Calculated properties

At the GGA-PBEsol level, OICl [R-3] shows a unit-cell volume (hexagonal axes, Z = 18) of 1370 Å³.